When Cd2SeS (space group P3m1, no. 156) is calculated with derived from a search for surface states (r²SCAN+rVV10) (remark: may differ on a face or cut of like energy), the surface band gap as a percentage of the bulk gap at the semi-local level is 89 %.